CrTi5Nb18O36 (P3) by r²SCAN+U => modulus of elasticity in shear 77 GPa, Young's modulus 200 GPa
orthorhombic Ir1 Mg6 Rh1 (Pmm2) by DFT (r2SCAN) => reflectance at 450 nm 53 %, reflectance at 550 nm 61 %, reflectance at 633 nm 60 %, reflectance at 650 nm 60 %
trigonal O6 Pd1 Sr1 Te1 (P312) by DFT (r2SCAN) => percentage change in lattice constant a for a volume change of 1% 0.18, percentage lattice strain Δc/c at 1% volume dilatation 0.64
film of NdHg(110) [Pm$\bar{3}$m] on Ca$_2$Ga$_2$O$_5$(010) [Ima2] by r²SCAN+rVV10 => shortest film–substrate distance 2.34 angstrom, dipole-induced potential shift at the interface -0.136 eV